Crystal	Space group	Theory	Result
PdPb2	I4/mcm	G₀W₀@r²SCAN	G0W0 electron lifetime at 2 eV 13.1 fs; G0W0 electron inelastic mean free path at 2 eV 12.6 nm; G0W0 electron inelastic mean free path at 5 eV 1.9 nm; G0W0 hole lifetime at 2 eV 10.6 fs; hole λ_inel (2 eV, G₀W₀) 3.0 nm
SrSbAs	P21/m	r²SCAN+rVV10	average Bader volume of Sr 20.2 Å³; average Bader volume of Sb 32.5 Å³; average Bader volume of As 38.7 Å³
CeTa3O9	C2/m, No. 12	r²SCAN+U	44 component of the elastic stiffness tensor in Voigt notation 92.4 GPa; 55 component of the elastic stiffness tensor in Voigt notation 115 GPa; 66 component of the elastic stiffness tensor in Voigt notation 51.2 GPa; 15 component of the elastic stiffness tensor in Voigt notation 5.4 GPa; 25 component of the elastic stiffness tensor in Voigt notation 9.5 GPa; 35 component of the elastic stiffness tensor in Voigt notation -30.6 GPa
PbSnF8	C2/m, No. 12	r²SCAN+rVV10	volume 12.7 A^3/atom